[DFT (PBEsol)] In3AlPAs3 (space group R3m), +1.5% strain applied along the [1-100] axis: average volume per atom = 26.2 Å³/atom
[PET-OMAD-S (machine-learned potential)] Pb2Zn2STe3 (space group R3m): average volume per atom = 32.3 Å³/atom
[DFT (PBEsol)] Rb2AuCl (space group R-3m): average volume per atom = 37.6 Å³/atom
[DFT-LDA] WTi3Si3Ge (space group Pm): average volume per atom = 14.5 Å³/atom
[r2SCAN meta-GGA] Y3AgAu2In3 (space group P-62m): average volume per atom = 22.9 Å³/atom
[DFT (PBEsol)] Al3BN2P2 (space group P-4m2), P = 4 GPa: average volume per atom = 12.5 Å³/atom
[r2SCAN meta-GGA] ordered Mg0.8Zn0.2O (space group C2/m): average volume per atom = 9.3 Å³/atom
[r2SCAN+U] perovskite CeScO3: average volume per atom = 13.2 Å³/atom